Q: What does r2SCAN shifted to the HSE06 gap give for CsCoRhS$_{3}$ (space group P2$_{1}$/m)?
A: The static refractive index n(0) is 2.74, the ε$_{∞}$ is 7.51, the real part of the complex refractive index at 589 nm is 3.72, the Δn (long-wavelength limit) is 0.660, the Δn at 589 nm is 2.303 and the photon energy at which the direct absorption coefficient reaches 1 μm⁻¹ is 2.13 eV.

Task: estimate the r2SCAN shifted to the HSE06 gap result for Ca2ZrF8 (space group I-42m).
Answer: static refractive index n(0) 1.49, ε$_{∞}$ 2.22, real part of the complex refractive index at 589 nm 1.50, Δn (long-wavelength limit) 0.003, Δn at 589 nm 0.003 and constringence 89

Q: What does r2SCAN+rVV10 shifted to the HSE06 gap give for AgIn5Se8 (space group C2)?
A: The static refractive index n(0) is 2.68, the ε$_{∞}$ is 7.19, the real part of the complex refractive index at 589 nm is 2.92, the Δn (long-wavelength limit) is 0.036, the Δn at 589 nm is 0.028 and the photon energy at which the direct absorption coefficient reaches 1 μm⁻¹ is 1.24 eV.

Task: estimate the r2SCAN shifted to the HSE06 gap result for K$_{2}$NaPuF$_{6}$ (space group P2$_{1}$/c).
Answer: static refractive index n(0) 1.44, ε$_{∞}$ 2.06, real part of the complex refractive index at 589 nm 1.44, Δn (long-wavelength limit) 0.013, Δn at 589 nm 0.014 and constringence 78

Q: What does r2SCAN shifted to the HSE06 gap give for Na$_{2}$LaBiO$_{4}$ (space group P2/m)?
A: The static refractive index n(0) is 2.11, the ε$_{∞}$ is 4.45, the real part of the complex refractive index at 589 nm is 2.19, the Δn (long-wavelength limit) is 0.156, the Δn at 589 nm is 0.174 and the constringence is 18.

Task: estimate the r2SCAN shifted to the HSE06 gap result for Rb$_{2}$Zn$_{5}$P$_{4}$ (space group Cmcm).
Answer: static refractive index n(0) 3.06, ε$_{∞}$ 9.34, real part of the complex refractive index at 589 nm 3.55, Δn (long-wavelength limit) 0.105, Δn at 589 nm 0.156 and photon energy at which the direct absorption coefficient reaches 1 μm⁻¹ 2.31 eV

Q: What does r2SCAN shifted to the HSE06 gap give for LaCu$_{2}$O$_{4}$ (space group C2/c)?
A: The static refractive index n(0) is 2.60, the ε$_{∞}$ is 6.74, the real part of the complex refractive index at 589 nm is 3.49, the Δn (long-wavelength limit) is 0.634, the Δn at 589 nm is 1.203 and the photon energy at which the direct absorption coefficient reaches 1 μm⁻¹ is 1.87 eV.

Q: What does r2SCAN shifted to the HSE06 gap give for TlSr$_{2}$Al$_{2}$F$_{11}$ (space group I4/mmm)?
A: The static refractive index n(0) is 1.50, the ε$_{∞}$ is 2.25, the real part of the complex refractive index at 589 nm is 1.51, the Δn (long-wavelength limit) is 0.002, the Δn at 589 nm is 0.003 and the constringence is 66.